Simulation summary

PET-OMat-S (machine-learned potential) predicts that ZrS2 in P21/c has a unit-cell volume of 252.0 Å³, a number of atoms in the cell of 12 and a volume per atom of 21.00 Å³. PBE predicts that hexagonal YNi4B in P6/mmm has a unit-cell volume (Z = 2) of 148.6 Å³ and a volume per atom of 12.38 Å³. LDA gives cubic perovskite caesium niobate a volume of the conventional unit cell of 67.23 Å³ and a number of atoms in the cell of 5. r2SCAN+rVV10 predicts that triclinic Sr4Ni11O25 in P-1 has a conventional cell volume (80 atoms) of 901.6 Å³. r2SCAN gives Zn3(BO3)2 in C2/c a unit cell volume of 979.4 Å³ and a number of formula units Z of 8. r2SCAN gives SrTaRh2 in P4/mmm a cell volume V (4 atoms) of 77.96 Å³. PBEsol predicts that antiperovskite Sc3InC in Pm-3m has a unit cell volume (Z = 1) of 91.08 Å³. r2SCAN gives orthorhombic MoPt3 in Pmmn a volume of the unit cell (Z = 2) of 121.6 Å³ and a volume per atom of 15.20 Å³.